At the PBEsol level, VTaGe₄ (P-1) shows a unit cell volume (Z = 1) of 90.71 Å³.